DFT results

We ran r2SCAN+rVV10 on Cu₂MgSnTe₄ (I4̄) and found that its unit-cell volume (16 atoms) is 473.0 Å³. We ran MACE-MPA-0 (machine-learned potential) on Mg₂SnZnO₄ (P4/mmm) and found that its unit-cell volume (Z = 1) is 94.77 Å³. When TaW₃Cu₂ (Cmmm) is calculated with MACE-MPA-0 (machine-learned potential), the unit-cell volume (Z = 2) is 181.5 Å³. We ran r2SCAN+rVV10 on frolovite (calcium metaborate tetrahydrate) and found that its unit-cell volume is 284.2 Å³, its number of formula units Z is 2 and its volume per atom is 7.480 Å³. We ran HSE06 hybrid DFT on AlGa₃N₂PAs (Cm) and found that its unit-cell volume (16 atoms) is 252.3 Å³. When Sc₂MnCo₅B₂ (P4/mbm) is calculated with r2SCAN meta-GGA, the unit-cell volume (20 atoms) is 224.4 Å³. When Na₃InCl₆ (R3̄) is calculated with PET-OMAD-S (machine-learned potential), the unit-cell volume (hexagonal axes) is 758.3 Å³ and the number of formula units Z is 3. When Cd6Te2S3Se (Cm) is calculated with DFT (PBEsol), the unit-cell volume (24 atoms) is 678.3 Å³ and the volume per atom is 28.26 Å³. We ran PET-OMAD-S (machine-learned potential) on Mg₂NiO₄ (Imma) and found that its unit-cell volume (28 atoms) is 282.6 Å³. We ran DFT (PBEsol) on gamma-cuprous chloride and found that its unit-cell volume is 148.5 Å³ and its number of formula units Z is 4. We ran EAM (force field) on L12 AuCu₃ and found that its unit-cell volume is 52.74 Å³ and its number of atoms in the cell is 4. When In₃GaAl₃P₇ (R3m) is calculated with HSE06 hybrid DFT, the unit-cell volume (hexagonal axes, 42 atoms) is 948.7 Å³. When Pt₈Sn (I4/mmm) is calculated with SOGGA, the unit-cell volume (Z = 2) is 274.6 Å³. When Si₂HCl₅ (P2₁/c) is calculated with vdW-DF2, the unit-cell volume (32 atoms) is 831.8 Å³. We ran PBE+U on Gd₄Ru₇Ge₆ (Im3̄m) and found that its unit-cell volume is 598.4 Å³ and its number of formula units Z is 2. We ran HSEsol on Pb5S2I6 (C2/m) and found that its unit-cell volume is 916.8 Å³, its number of formula units Z is 2 and its volume per atom is 35.26 Å³. When TaNb₆WC₄ (P3m1) is calculated with DFT (PBEsol), the unit-cell volume is 163.1 Å³ and the number of atoms in the cell is 12. When Ti4PbSiC2 (P-6m2) is calculated with r2SCAN+SOC, the unit-cell volume (8 atoms) is 113.4 Å³ and the volume per atom is 14.17 Å³. When HfZrCl₈ (P2) is calculated with MACE-MPA-0+D3(BJ) (machine-learned potential), the unit-cell volume (10 atoms) is 280.9 Å³. When CsCuHgSe₂ (I4̄m2) is calculated with r2SCAN+rVV10, the unit-cell volume (10 atoms) is 266.3 Å³. We ran DFT (PBE) on Er₂Mn₁₁Co₆C₃ (R3̄m) and found that its unit-cell volume (hexagonal axes, 66 atoms) is 776.8 Å³. We ran DFT (PBE) on Gd₂O₂Te (gadolinium oxytelluride) (I4/mmm) and found that its unit-cell volume is 200.8 Å³, its number of formula units Z is 2 and its volume per atom is 20.08 Å³. When BaAcGe₃ (I4̄2d) is calculated with HSE06 hybrid DFT, the unit-cell volume (Z = 8) is 1212 Å³. When HgCdSeTe (Pmm2) is calculated with Stillinger-Weber (force field), the unit-cell volume is 123.1 Å³ and the number of formula units Z is 1.